r2SCAN run on ordered Rb0.25Li0.75I in Pm-3m (remark: doubtful: it includes the strain energy of another functional's geometry) finished: enthalpy of mixing ΔH_mix from the Fm-3m end members RbI and LiI = 150.3 meV per atom